DFT results

Q: What does DFT-r2SCAN give for ScZrZn₂Ga₂ (P3̄m1)?
A: The shear elastic modulus is 80.0 GPa, the Young's modulus is 191 GPa, the lateral contraction ratio ν is 0.20, the mass per unit volume is 6.57 g/cm^3, the B is 104 GPa and the universal anisotropy factor A_U is 0.21.

Q: What does r²SCAN+rVV10 give for Ba₂As₂S₅ (Pca2₁)?
A: The shear elastic modulus is 17.2 GPa, the Young's modulus is 43.6 GPa, the lateral contraction ratio ν is 0.27, the mass per unit volume is 4.08 g/cm^3, the B is 31.0 GPa and the universal anisotropy factor A_U is 0.36.